AlB2-type scandium diboride (No. 191)
functional: PBE+SOC
unit-cell volume: 30.20 Å³
number of atoms in the cell: 3
volume per atom: 10.07 Å³

Zr10NiSnSb4 (I422)
functional: r2SCAN
unit-cell volume (Z = 2): 690.2 Å³

BaAl2Se2S2 (Cccm)
functional: HSE06
unit-cell volume (28 atoms): 774.8 Å³

monoclinic manganese(II) chloride (MnCl2) (No. 12)
functional: optB88-vdW
unit-cell volume (6 atoms): 135.0 Å³

tetragonal RbAuC2 (No. 123)
functional: PET-OMat-S (machine-learned potential)
unit-cell volume: 111.4 Å³
number of formula units Z: 1

Ti2CuPtGa2 (P-6m2)
functional: r2SCAN+SOC
unit-cell volume (6 atoms): 88.84 Å³

tetragonal ruthenium tetroxide (RuO4) (No. 121)
functional: HSE06+D3
unit-cell volume (10 atoms): 167.0 Å³
volume per atom: 16.70 Å³

orthorhombic scandium arsenate (ScAsO4) (No. 63)
functional: PBEsol
unit-cell volume: 307.3 Å³
number of atoms in the cell: 24

monoclinic LuAP (LuAlO3) (No. 12)
functional: HSE06
unit-cell volume (Z = 4): 248.2 Å³
volume per atom: 12.41 Å³

ZnBe2O3 (Imm2)
functional: r2SCAN+rVV10
unit-cell volume: 97.92 Å³
number of formula units Z: 2

orthorhombic Cu2Au6In (No. 71)
functional: PET-MAD-S 1.6 (machine-learned potential)
unit-cell volume: 304.6 Å³
number of atoms in the cell: 18

orthorhombic Pb4S2SeTe (No. 65)
functional: PBE
unit-cell volume: 486.6 Å³
number of formula units Z: 2

Cd2SSe (Pmc21)
functional: Stillinger-Weber (force field)
unit-cell volume: 209.8 Å³
number of atoms in the cell: 8

monoclinic gallium(III) telluride (Ga2Te3) (No. 9)
functional: r2SCAN
unit-cell volume: 641.8 Å³
number of formula units Z: 4

ZrVSb (I4/mmm)
functional: PET-OMat-S (machine-learned potential)
unit-cell volume: 234.4 Å³
number of atoms in the cell: 12
volume per atom: 19.53 Å³

W2Ru3Al3 (P-6m2)
functional: HSE06
unit-cell volume: 114.1 Å³
number of atoms in the cell: 8

monoclinic GeAsSe (No. 12)
functional: rVV10
unit-cell volume (Z = 4): 311.0 Å³

rhombohedral cesium germanium bromide (No. 160)
functional: r2SCANh
unit-cell volume (hexagonal axes): 558.9 Å³
number of atoms in the cell: 15
volume per atom: 37.26 Å³

TaNiGe (Pnma)
functional: OFR2
unit-cell volume (Z = 4): 166.3 Å³
volume per atom: 13.86 Å³

orthorhombic Hf2SnSe5 (No. 59)
functional: r2SCAN+rVV10
unit-cell volume: 477.9 Å³
number of atoms in the cell: 16

rhombohedral Ge4TeS3 (No. 160)
functional: MACE-MPA-0 (machine-learned potential)
unit-cell volume (hexagonal axes): 611.2 Å³
number of atoms in the cell: 24

monoclinic Ca3S2BrCl (No. 8)
functional: LDA
unit-cell volume (Z = 2): 363.0 Å³
volume per atom: 25.93 Å³

orthorhombic LiBiWO6 (No. 74)
functional: r2SCAN+rVV10
unit-cell volume (36 atoms): 565.7 Å³
volume per atom: 15.71 Å³

monoclinic SrCaYAgSe4 (No. 10)
functional: r2SCAN+D3(BJ)-ATM
unit-cell volume: 207.6 Å³
number of atoms in the cell: 8